[r2SCAN] Na4Al3Si3O12Cl [P-43n]: cell volume V (Z = 2) = 697.4 Å³, volume per atom = 15.16 Å³